DFT results

Cs1 Si1 Te3 (P-1, #2) / DFT (LDA) (remark: doubtful: it relaxed to a cell whose proportions differ from the given one's by over 8%) / E_f: -0.45 eV atom⁻¹